When NbRh6Pt2 (C2/m, monoclinic) is calculated with DFT (r2SCAN), the interband ε2 averaged over 800–2500 nm is 100.
When PdPtZn (Cm, monoclinic) is calculated with DFT (r2SCAN), the interband ε2 averaged over 800–2500 nm is 38.